Computed values

intermetallic La₅SnBi₂ (Pbam) | r2SCAN+rVV10 | field gradient Vzz (Sn): 11.9 ×10²¹ V/m² | field gradient's asymmetry (Sn): 0.44 | field gradient Vzz (Bi): -9.08 ×10²¹ V/m² | field gradient's asymmetry (Bi): 0.64 | quadrupole coupling size (Bi): 92.7 MHz | highest NQR line (Bi): 14.9 MHz
calcium magnesium palladium silicide Ca₂MgPd₄Si₃ (P4̄m2) | r2SCAN | states at the Fermi level: 0.50 per eV per atom
intermetallic Y₂RuPd (P4/mmm) | r2SCAN | interband ε2 (3 eV): 9.8 | interband ε2 (5 eV): 8.6
TlCdCl2F (P21/m) | r2SCAN+rVV10 | field gradient Vzz (Tl): 7.62 ×10²¹ V/m² | field gradient's asymmetry (Tl): 0.80 | field gradient Vzz (Cd): 3.39 ×10²¹ V/m² | field gradient's asymmetry (Cd): 0.35 | field gradient Vzz (F): 4.16 ×10²¹ V/m² | field gradient's asymmetry (F): 0.15
intermetallic Hf₃Mn₂Fe₇ (R3̄m) | r2SCAN | states at Fermi level with spin-orbit coupling: 0.67 per eV per atom | cohesive energy with spin-orbit coupling: 4.83 eV/atom
zirconium platinum germanide ZrPt₃Ge₄ (Pm) | PBEsol | formation energy: -0.49 eV per atom
cobalt vanadium oxide CoV₃O₈ (P1) | r2SCAN+U | field gradient Vzz (Co): -0.48 ×10²¹ V/m² | field gradient's asymmetry (Co): 0.36 | quadrupole coupling size (Co): 4.86 MHz | highest NQR line (Co): 1.03 MHz
Ba3HfRu2O9 (P63/mmc) | r2SCAN | states at the Fermi level per eV per atom of its element (Ba 5d): 0.017 | states at the Fermi level per eV per atom of its element (Hf 5d): 0.030 | states at the Fermi level per eV per atom of its element (Ru 4d): 0.67 | states at the Fermi level per eV per atom of its element (O 2p): 0.069
silver thorium bromide Ag₃ThBr₈ (R3̄m) | r2SCAN+rVV10 | layer net moment: 1 μB per formula unit | layer thickness between outermost nuclei: 3.44 Å | layer strain when freed: 0.0 % | layer spacing in the crystal: 6.34 Å | shortest contact between layers: 3.76 Å
cubic barium tin oxide (Pm3̄m), at 600 kelvin | r2SCAN | frequency below which heat is carried (50%): 90 cm-1 | frequency below which heat is carried (90%): 292 cm-1
intermetallic Cu₂CoGa (P4/mmm) | r2SCAN + SOC | spin magnetisation: 0.41 T
intermetallic WRhIr₄ (Cmmm) | r2SCAN | plasma frequency: 5.80 eV | rms Fermi velocity: 5.64 ×10⁵ m/s | resistivity times mean free path: 8.93 ×10⁻¹⁶ Ω m² | lowest plasma frequency: 4.54 eV | highest plasma frequency: 6.97 eV | resistivity times mean free path along best axis: 6.35 ×10⁻¹⁶ Ω m²